Simulation summary

## C23H45N3O3 (No. 1)
r2SCAN+rVV10 results
volume of the unit cell: 564.6 Å³
number of atoms in the cell: 74
volume per atom: 7.630 Å³

## AlInSe2 (No. 8)
PET-OMAD-S (machine-learned potential) results
volume of the unit cell: 180.2 Å³
number of formula units Z: 2

## Ac4TiO4Se4 (C2/m)
r2SCAN results
volume of the unit cell: 628.9 Å³
number of atoms in the cell: 26
volume per atom: 24.19 Å³

## 4H-Ge (P63/mmc)
SCAN results
volume of the unit cell: 183.3 Å³
number of atoms in the cell: 8

## Mn2Co2RhSb (P4mm)
r2SCAN results
volume of the unit cell: 162.0 Å³
number of formula units Z: 2
volume per atom: 13.50 Å³

## Y5ScN6 (No. 12)
PET-MAD-S 1.6 (machine-learned potential) results
volume of the unit cell (Z = 2): 341.2 Å³

## Cs2Zn3RhF12 (R-3m)
r2SCAN results
volume of the unit cell (hexagonal axes): 864.0 Å³
number of formula units Z: 3

## Mg(N3)2·6H2O (No. 69)
r2SCAN+rVV10 results
volume of the unit cell: 928.0 Å³
number of atoms in the cell: 100
volume per atom: 9.280 Å³

## VMnSb (No. 129)
r2SCAN+rVV10 results
volume of the unit cell (6 atoms): 104.8 Å³

## ordered MnZr0.5Ti0.5O3 (No. 146)
MACE-MPA-0 (machine-learned potential) results
remark: not the ground state
volume of the unit cell (hexagonal axes): 365.8 Å³
number of atoms in the cell: 30

## Fe5O(PO4)3 (No. 11)
r2SCAN+U results
volume of the unit cell (42 atoms): 515.3 Å³

## MgAl2Ge2 (No. 164)
rev-vdW-DF2 results
volume of the unit cell (5 atoms): 103.0 Å³

## ZnBeS2 (I-42d)
PBE results
volume of the unit cell: 273.3 Å³
number of atoms in the cell: 16
volume per atom: 17.08 Å³

## BaS3 (Aea2)
PBEsol+D3 results
volume of the unit cell (16 atoms): 426.4 Å³
volume per atom: 26.65 Å³

## LiSiS2 (No. 10)
r2SCAN+rVV10 results
volume of the unit cell: 146.8 Å³
number of formula units Z: 2
volume per atom: 18.35 Å³

## TaNbVN3 (P-6)
PBEsol results
volume of the unit cell (6 atoms): 62.99 Å³

## Ba2GaSe3 (P-1)
r2SCAN results
volume of the unit cell (Z = 2): 415.9 Å³

## CsCm2Br6 (P-31m)
r2SCAN+rVV10 results
volume of the unit cell (9 atoms): 370.3 Å³

## SnPbS2 (P4/mmm)
PBE results
volume of the unit cell: 105.7 Å³
number of atoms in the cell: 4
volume per atom: 26.43 Å³

## ordered ZnS0.4Te0.6 (No. 119)
WC results
volume of the unit cell: 480.0 Å³
number of atoms in the cell: 20

## ScP (P-6m2)
PBEsol results
volume of the unit cell (2 atoms): 37.89 Å³

## Pb2SnTiO6 (No. 25)
PBE results
volume of the unit cell: 148.8 Å³
number of formula units Z: 1

## TaMoRuCo2Rh3 (No. 6)
PBEsol results
volume of the unit cell: 105.7 Å³
number of formula units Z: 1

## beta-Mg2P2O7 (No. 12)
r2SCAN+rVV10 results
volume of the unit cell: 232.5 Å³
number of formula units Z: 2

## LiCuMgSnS4 (No. 7)
r2SCAN results
volume of the unit cell (Z = 2): 341.9 Å³

## Ba2V3(PF6)F18 (No. 155)
HSE06 results
volume of the unit cell (hexagonal axes): 2578 Å³
number of atoms in the cell: 90

## Li2Pb9(P4O13)2(P2O7)2 (P-1)
r2SCAN results
volume of the unit cell: 860.0 Å³
number of formula units Z: 1

## BeMgZn2S4 (No. 111)
MS1 results
volume of the unit cell: 152.5 Å³
number of formula units Z: 1

## Cu2MnSnTe4 (No. 121)
PBE results
volume of the unit cell: 477.6 Å³
number of formula units Z: 2

## Sc6IrSe2 (No. 189)
PBEsol results
volume of the unit cell: 174.8 Å³
number of formula units Z: 1

## LiInBr2 (Pnma)
r2SCAN+rVV10 results
volume of the unit cell: 434.6 Å³
number of formula units Z: 4

## VPoS2 (No. 12)
r2SCAN+rVV10 results
volume of the unit cell (32 atoms): 749.8 Å³